{"formula": "thortveitite-type indium germanate", "case": "hole transport", "xc": "HSE06 with spin–orbit coupling", "maximum power factor divided by relaxation time at room temperature [×10¹⁰ W/(m K² s)]": 19, "maximum power factor divided by relaxation time at 600 K [×10¹⁰ W/(m K² s)]": 31, "maximum power factor divided by relaxation time at 900 K [×10¹⁰ W/(m K² s)]": 34}